formula, symmetry, theory, result
F1 H2 K2 Rb1, I4/mmm, PET-MAD-S 1.6 (machine-learned potential), cell volume 266.4 Å³; number of atoms in the cell 12
Mg2SnZrO6, I4/m, r2SCAN, cell volume (Z = 2) 242.9 Å³
AuCdGe8, Cmmm, PBEsol, cell volume 410.1 Å³; number of atoms in the cell 20; volume per atom 20.50 Å³
intermetallic TiNi, P4/nmm, PBEsol, cell volume 52.56 Å³; number of formula units Z 2
manganese vanadium fluoride MnVF6, R-3, r2SCAN, "cell volume (hexagonal axes, Z = 3) 308.6 Å³"
MgCu2, Fd-3m, EAM (force field), cell volume (Z = 8) 365.0 Å³
S2 Sn3 Te1, P-3m1, vdW-DF3-opt2, cell volume 160.8 Å³; number of formula units Z 1; volume per atom 26.80 Å³
potassium strontium bromide KSr2Br5, I4/mcm, r2SCAN, cell volume 1037 Å³; number of atoms in the cell 32
Al1 P2 Si7, P-3m1, rev-vdW-DF2, cell volume 409.6 Å³; number of atoms in the cell 20
Cs2NaGaP2, Ibam, r²SCAN+rVV10, cell volume 686.4 Å³; number of formula units Z 4
silver chromium oxide Ag2Cr2O7, P-1, r²SCAN+rVV10, cell volume 280.9 Å³; number of atoms in the cell 22
Mg3Hg2STe4, R3m, WC, "cell volume (hexagonal axes, 30 atoms) 963.0 Å³; volume per atom 32.10 Å³"